With r²SCAN, we obtain for Ba6Sr [R-3m] (remark: metallic, and in good metals electrons carry most of the heat) a bulk over shear modulus of 1.38, a longitudinal sound speed of 2.29 km/s, a transverse sound speed of 1.39 km/s, a mean sound speed of 1.54 km/s, a Debye temperature of 114 K and a minimum lattice thermal conductivity of 0.18 W/(m K).